First-principles data

Ca2PdCu4Ga3 [#115]; r2SCAN meta-GGA; imaginary part of the interband dielectric function at 3 eV: 5.5; imaginary part of the interband dielectric function at 5 eV: 5.4
dimanganese nitride [#12]; r2SCAN meta-GGA; imaginary part of the interband dielectric function at 3 eV: 11; imaginary part of the interband dielectric function at 5 eV: 10
TiPd8Al2 [#12]; r2SCAN meta-GGA; imaginary part of the interband dielectric function at 3 eV: 13; imaginary part of the interband dielectric function at 5 eV: 5.6
Pd3AuSb [#15]; r2SCAN meta-GGA; imaginary part of the interband dielectric function at 0.5 eV: 67; imaginary part of the interband dielectric function at 0.75 eV: 46; imaginary part of the interband dielectric function at 1 eV: 32; imaginary part of the interband dielectric function at 1.25 eV: 23; imaginary part of the interband dielectric function at 1.5 eV: 19; imaginary part of the interband dielectric function at 2 eV: 16